{"formula": "Sc4Zn", "sg": "I4/mmm, tetragonal", "xc": "r2SCAN", "remark": "the magnetic order is undecided", "largest atomic moment [μB]": 0.61, "magnetisation [T]": 0.28, "size of the spin polarisation at Fermi level [%]": 13, "lead of parallel spins over the best other order [meV per magnetic atom]": -1}
{"formula": "Ti6Ga4N", "sg": "C2221", "xc": "r2SCAN", "largest atomic moment [μB]": 0.76, "magnetisation [T]": 0.00, "size of the spin polarisation at Fermi level [%]": 0.00, "lead of parallel spins over the best other order [meV per magnetic atom]": -32}
{"formula": "GdV2O4", "sg": "Fddd", "xc": "r²SCAN+U", "largest atomic moment [μB]": 6.83, "magnetisation [T]": 0.00, "lead of parallel spins over the best other order [meV per magnetic atom]": -66}
{"formula": "CuTiF6", "sg": "P-1, triclinic", "xc": "r²SCAN+U", "largest atomic moment [μB]": 0.83, "magnetisation [T]": 0.00, "lead of parallel spins over the best other order [meV per magnetic atom]": -1}
{"formula": "BaFe2O4", "sg": "P21/c", "experimental value": "BaFe2O4 (Cmc21): ordered moment 4.58 μB (for Fe)", "xc": "r²SCAN+U", "largest atomic moment [μB]": 3.68, "magnetisation [T]": 0.00, "lead of parallel spins over the best other order [meV per magnetic atom]": -291}
{"formula": "TmLu2Fe9", "sg": "R-3m, rhombohedral", "xc": "r2SCAN", "remark": "4f moments left out", "largest atomic moment [μB]": 2.66, "magnetisation [T]": 1.25, "size of the spin polarisation at Fermi level [%]": 50, "lead of parallel spins over the best other order [meV per magnetic atom]": 53}
{"formula": "HfTa9O25", "sg": "P-1, triclinic", "xc": "r2SCAN", "remark": "the magnetic order is undecided", "largest atomic moment [μB]": 0.62, "magnetisation [T]": 0.03}
{"formula": "CaCo7B16O32", "sg": "C2", "xc": "r²SCAN+U", "largest atomic moment [μB]": 2.63, "magnetisation [T]": 0.08, "lead of parallel spins over the best other order [meV per magnetic atom]": -4}
{"formula": "Mn12As3NTe6", "sg": "Cm", "xc": "r²SCAN+rVV10", "largest atomic moment [μB]": 4.14, "magnetisation [T]": 0.00, "lead of parallel spins over the best other order [meV per magnetic atom]": -420.3}
{"formula": "brownmillerite Ca2Cr2O5", "xc": "r²SCAN+U", "largest atomic moment [μB]": 2.35, "magnetisation [T]": 0.00, "lead of parallel spins over the best other order [meV per magnetic atom]": -40}
{"formula": "LiCr4Se5", "sg": "I4/m, tetragonal", "xc": "r²SCAN+rVV10", "largest atomic moment [μB]": 3.48, "magnetisation [T]": 0.94, "size of the spin polarisation at Fermi level [%]": 100, "lead of parallel spins over the best other order [meV per magnetic atom]": 4}
{"formula": "CrMn5RhIr5Pd", "sg": "P4/mmm, tetragonal", "xc": "r2SCAN", "largest atomic moment [μB]": 3.91, "magnetisation [T]": 0.03, "size of the spin polarisation at Fermi level [%]": 6}
{"formula": "MoTcBr7", "sg": "P-1, triclinic", "xc": "r²SCAN+rVV10", "remark": "the magnetic order is undecided", "largest atomic moment [μB]": 2.00, "magnetisation [T]": 0.03}
{"formula": "Sc3B", "sg": "Cmcm, orthorhombic", "xc": "r2SCAN", "remark": "the magnetic order is undecided", "largest atomic moment [μB]": 0.62, "magnetisation [T]": 0.15, "size of the spin polarisation at Fermi level [%]": 54, "lead of parallel spins over the best other order [meV per magnetic atom]": 2}
{"formula": "Fe3Co3Rh2", "sg": "Amm2, orthorhombic", "xc": "r2SCAN", "largest atomic moment [μB]": 3.19, "magnetisation [T]": 1.97, "size of the spin polarisation at Fermi level [%]": 53, "lead of parallel spins over the best other order [meV per magnetic atom]": 188}
{"formula": "Y6Ga2Al", "sg": "Pnma", "xc": "r2SCAN", "remark": "the magnetic order is undecided", "largest atomic moment [μB]": 0.21, "magnetisation [T]": 0.12, "size of the spin polarisation at Fermi level [%]": 19, "lead of parallel spins over the best other order [meV per magnetic atom]": 3}